[OFR2] Zr-Ti-Au compound ZrTiAu in Imma, orthorhombic, on the lattice of ZrTiIr: density of electronic states g(E) within roughly 0.2 eV on either side of the Fermi level = 1.325 states/eV per atom
[r2SCAN+rVV10] Zr₀.₉₄Al₀.₀₆O₁.₉₇ glass (remark: a learned potential made the glass; this method failed its lab check; its conductivities tend to be low): κAF at 100 K = 0.497 W m-1 K-1, κAF at 150 K = 0.718 W m-1 K-1, κAF at 200 K = 0.875 W m-1 K-1, κAF at 250 K = 0.985 W m-1 K-1, κAF at 400 K = 1.16 W m-1 K-1, κAF at 500 K = 1.21 W m-1 K-1
[HSE06 hybrid DFT] TeSO₄ in Ima2, orthorhombic: electronic dielectric constant = 3.86, real part of the refractive index = 1.96, optical anisotropy Δn = 0.330, R (below Eg) = 0.106, αel = 10.5 Å³ per formula unit
[r2SCAN+rVV10] tetragonal MoSi₂(001) on top of bcc Nb(110): work per unit area to separate the interface into two free surfaces = 4.40 J m-2, shortest nearest-neighbour distance across the interface = 2.41 Å, contact potential difference Φ(MoSi₂) − Φ(Nb) = -0.09 eV
[r2SCAN meta-GGA] Ag4ZnIn2 in C2/m: Ag–Zn nearest-neighbor distance = 2.65 Å, shortest Ag–Ag distance = 2.80 Å, Ag–In nearest-neighbor distance = 2.92 Å
[r2SCAN meta-GGA] Hf-Rh-Cu compound Hf₈RhCu₃ in P4/mmm, tetragonal: Fermi-level density of states g(EF) in the presence of SOC = 0.46 per eV per atom, atomization energy per atom with SOC = 5.70 eV per atom
[r2SCAN meta-GGA] strontium indium silicide SrInSi in C2/m, monoclinic: intraband plasma frequency = 4.10 eV, RMS Fermi velocity = 7.23 ×10⁵ m/s, ρ0 × λ = 22.0 ×10⁻¹⁶ Ω m², ωp,min = 3.09 eV, maximum plasma frequency = 5.46 eV, product of resistivity and electron mean free path along the most favourable axis = 13.0 ×10⁻¹⁶ Ω m²
[r2SCAN+rVV10 with HSE06 band edges] Ir(111) on top of Li₂O(111): n-type barrier height = 5.32 eV
[DFT-LDA] CdSnSiO₅ in C2/c, monoclinic (remark: doubtful: it includes the strain energy of another functional's geometry): ΔEf = -2.23 eV per atom
[r2SCAN with HSE06 band edges] bismuth scandium oxide Bi₃ScO₆ in R-3, rhombohedral, nitrogen atom occupying an oxygen lattice site, site 18f at 0.02 0.17 0.88 (remark: further charges may be stable): transition level ε(+/-) measured from the VBM = 1.01 eV, transition level ε(+/-) measured down from the CBM = 2.45 eV
[HSE06 hybrid DFT] (20-1)-oriented BeSnAsP surface in Cc, monoclinic, As-terminated, with Be beneath, from the bulk band edges: valence band maximum below the vacuum level = 5.21 eV
[r2SCAN meta-GGA] cesium silver iodide Cs₃Ag₂I in P4/mmm, tetragonal: V/N = 46.0 Å3/atom
[r2SCAN meta-GGA] Hf-Ta-Mn compound Hf₃TaMn₈ in P1, triclinic: shortest Mn–Mn distance = 2.48 Å, Ta–Mn nearest-neighbor distance = 2.86 Å, Hf–Mn nearest-neighbor distance = 2.88 Å
[r2SCAN meta-GGA] Hg-Hf-Pd compound HgHfPd in P4/nmm, tetragonal: ρ = 13.87 g cm⁻³, average nearest-neighbor distance = 2.839 Å, length of lattice vector a = 3.400 Å
[DFT (PBEsol)] Pt-Zn-Al compound Pt₄Zn₃Al in I4/mmm, tetragonal: density of electronic states g(E) within roughly 0.2 eV on either side of the Fermi level = 0.213 states/eV per atom, polycrystalline shear modulus in the Voigt-Reuss-Hill approximation = 80.57 GPa, VRH-averaged elastic modulus E = 213.7 GPa, C11 = 295.5 GPa, C12 = 165.2 GPa, C13 = 163.8 GPa
[r2SCAN meta-GGA] rubidium barium plutonium oxide RbBa₂PuO₆ in P2₁/c, monoclinic: Nv at room temperature = 1.5e+20 per cm³, E(VB) − E(VB−1) in the spin channel of the valence-band maximum = 0.00 eV, ΔE to VB top of opposite spin = 0.12 eV